Calculated properties

Sc₅ZrIn₄ [P4/mmm, no. 123] by r²SCAN => mean net atomic charge of Sc from Bader analysis 1.22 e, mean net atomic charge of Zr from Bader analysis -1.06 e, mean net atomic charge of In from Bader analysis -1.26 e